At the HSE level, La3YN4 in P2/c shows a calculated VBM–CBM gap of 0.9 eV.
At the HSE level, Sc5Pd in C2/m shows a calculated VBM–CBM gap of 0.0 eV.
According to HSE, V3(P2O7)2 in P21/c has a calculated VBM–CBM gap of 0.6 eV.
According to r²SCAN+rVV10, RbK4Br5 in Immm has a calculated VBM–CBM gap of 5.0 eV.
According to r²SCAN, SrMg2Zn9 in R-3m has a calculated VBM–CBM gap of 0.0 eV.
According to r²SCAN, SrSn2F6 in C2/c has a calculated VBM–CBM gap of 4.0 eV.
At the HSE level, BaLaCuS3 in Pnma shows a calculated VBM–CBM gap of 1.9 eV.
According to HSE, K4BaH6 in Cmcm has a calculated VBM–CBM gap of 3.9 eV.
At the HSE level, Ac(OH)S in P3m1 shows a calculated VBM–CBM gap of 3.0 eV.
According to r²SCAN, VP in I41md (on the lattice of WP) has a calculated VBM–CBM gap of 0.0 eV.
According to r²SCAN+U, SrCeInCl6 in P-31c has a calculated VBM–CBM gap of 2.1 eV.
According to HSE, K4ScPu3Te8 in R-3m has a calculated VBM–CBM gap of 1.7 eV.
According to HSE, Sr3LaTa2Fe2O12 in P1 (spins ferromagnetic) has a calculated VBM–CBM gap of 0.0 eV.
According to HSE, CmHSe in P-6m2 has a calculated VBM–CBM gap of 2.2 eV.
According to MS2, In2BP3O12 in P63/m has a calculated VBM–CBM gap of 4.4 eV.
At the HSE level, Mo2O2(PO4)(P2O7) in C2/c shows a calculated VBM–CBM gap of 0.3 eV.